Task: estimate the DFT (r2SCAN) result for Nb2Co2AlSb (I-42d).
Answer: C_V at 50 K 21.0 J/(mol K), C_V at 100 K 71.4 J/(mol K), C_V at 200 K 120.0 J/(mol K), C_V at 298 K 135.0 J/(mol K), C_V at 600 K 145.8 J/(mol K) and C_V at 1000 K 148.2 J/(mol K)

Q: What does DFT (r2SCAN) give for Cu2HgSiSe2S2 (C2)?
A: The C_V at 50 K is 67.2 J/(mol K), the C_V at 100 K is 120.0 J/(mol K), the C_V at 200 K is 166.4 J/(mol K), the C_V at 298 K is 182.4 J/(mol K), the C_V at 600 K is 195.2 J/(mol K) and the C_V at 1000 K is 197.6 J/(mol K).